DFT results

TaC (P63/mmc) was studied in DFT-r2SCAN, where its volume of the conventional unit cell equals 52.15 Å³ and its number of formula units Z equals 2.
Within DFT-PBEsol, trigonal SiGe (P-3m1) is found to have a volume of the conventional unit cell of 171.4 Å³, a number of formula units Z of 4 and a volume per atom of 21.42 Å³.
Within r2SCANh, monoclinic Sr4Sn3VO12 (P21) is found to have a volume of the conventional unit cell of 511.2 Å³ and a number of formula units Z of 2.
tetragonal indium monotelluride (I4/mcm) was studied in DFT (LDA), where its volume of the conventional unit cell (16 atoms) equals 465.7 Å³.
monoclinic Au3CuSn4 (C2/m) was studied in DFT-PBEsol, where its volume of the conventional unit cell (16 atoms) equals 343.1 Å³.
Within MS-PBEl, In3AlSb4 (R3m) is found to have a volume of the conventional unit cell (hexagonal axes) of 816.5 Å³ and a number of formula units Z of 3.
Within PET-OMat-S (machine-learned potential), hexagonal Cr2AlB (P63/mmc) is found to have a volume of the conventional unit cell (8 atoms) of 91.58 Å³.
Within DFT-r2SCAN, hexagonal ZrCu2Al3 (P6/mmm) is found to have a volume of the conventional unit cell of 92.04 Å³ and a number of atoms in the cell of 6.
tetragonal TiGeAs (I4mm) was studied in optB88-vdW, where its volume of the conventional unit cell (Z = 2) equals 101.8 Å³.
VPtGa (Cmmm) was studied in DFT-r2SCAN, where its volume of the conventional unit cell (12 atoms) equals 173.5 Å³ and its volume per atom equals 14.46 Å³.
Within Stillinger-Weber (force field), monoclinic HgZn5Te6 (Cm) is found to have a volume of the conventional unit cell (Z = 2) of 700.8 Å³.
Within PET-OMat-S (machine-learned potential), triclinic ZnIn2SSe3 (P1) is found to have a volume of the conventional unit cell (Z = 1) of 193.0 Å³.
monoclinic Na3Cr3GeO8 (P2/m) was studied in DFT-PBEsol, where its volume of the conventional unit cell (15 atoms) equals 160.1 Å³.
monoclinic silane (SiH4) (C2/c) was studied in HSE06+D3 (remark: doubtful: two programs disagree under rev-vdW-DF2), where its volume of the conventional unit cell (Z = 4) equals 271.1 Å³.
Within DFT-PBEsol, tetragonal InGe2NbO8 (I-4m2) is found to have a volume of the conventional unit cell of 274.0 Å³ and a number of formula units Z of 2.
orthorhombic Ag3InSn2 (Cmcm) was studied in DFT-r2SCAN, where its volume of the conventional unit cell (24 atoms) equals 536.8 Å³ and its volume per atom equals 22.37 Å³.
Within DFT-PBEsol, tetragonal ScZr4N5 (I4/m) is found to have a volume of the conventional unit cell of 233.0 Å³ and a number of atoms in the cell of 20.
Within DFT-HSE06, tetragonal Mg3BeP2O (P4/mmm) is found to have a volume of the conventional unit cell (Z = 1) of 119.5 Å³.
Within MACE-MPA-0 (machine-learned potential), cubic VPt (Pm-3m) is found to have a volume of the conventional unit cell of 30.11 Å³ and a number of atoms in the cell of 2.
Within DFT-r2SCAN, tetragonal Ni9RuGa2 (P4/mmm) is found to have a volume of the conventional unit cell of 134.9 Å³ and a number of atoms in the cell of 12.
rhombohedral Pb4GeS2Se3 (R-3m) was studied in HSE12s+SOC, where its volume of the conventional unit cell (hexagonal axes, 30 atoms) equals 794.4 Å³.
MnFeGe2 (P21) was studied in PET-OMat-S (machine-learned potential), where its volume of the conventional unit cell (8 atoms) equals 105.5 Å³ and its volume per atom equals 13.18 Å³.
orthorhombic BaMgSb2 (Pnma) was studied in r2SCAN+rVV10, where its volume of the conventional unit cell (Z = 4) equals 518.6 Å³.
Within DFT-r2SCAN, orthorhombic TiAl2 (Cmmm) is found to have a volume of the conventional unit cell of 188.4 Å³, a number of atoms in the cell of 12 and a volume per atom of 15.70 Å³.
Within DFT-PBEsol, AgPdO2 (Pmmm) is found to have a volume of the conventional unit cell of 53.54 Å³ and a number of formula units Z of 1.
Within DFT-r2SCAN, cubic Pb2SnTiO6 (Fm-3m) is found to have a volume of the conventional unit cell of 514.1 Å³ and a number of atoms in the cell of 40.
Pr2O3 (Ia-3) was studied in DFT-r2SCAN, where its volume of the conventional unit cell equals 1423 Å³, its number of atoms in the cell equals 80 and its volume per atom equals 17.79 Å³.
orthorhombic CsBi2CuS4 (Cmc21) was studied in r2SCAN+rVV10, where its volume of the conventional unit cell (Z = 4) equals 827.5 Å³.
Within r2SCAN+D3(BJ), orthorhombic ZrPbS3Se (Cmc21) is found to have a volume of the conventional unit cell of 593.8 Å³, a number of atoms in the cell of 24 and a volume per atom of 24.74 Å³.
monoclinic BaSb2 (P21/m) was studied in DFT-r2SCAN, where its volume of the conventional unit cell (6 atoms) equals 217.4 Å³ and its volume per atom equals 36.23 Å³.
Within DFT-PBEsol, wurtzite cadmium selenide (P63mc) is found to have a volume of the conventional unit cell (4 atoms) of 113.0 Å³ and a volume per atom of 28.26 Å³.
Within DFT-r2SCAN, Sc4PdZn3 (P4/mmm) is found to have a volume of the conventional unit cell of 146.5 Å³ and a number of formula units Z of 1.